DFT results

r2SCAN+D3(BJ) gives C6H12N2Te4 (space group P-1) an onset of strong absorption (10 per μm) of 1.783 eV, a reflectance at 589 nm of 27.83 %, a refractive index at 589 nm of 3.019, an extinction coefficient at 589 nm of 0.762, a refractive index at 193 nm of 1.728 and an extinction coefficient at 193 nm of 1.392.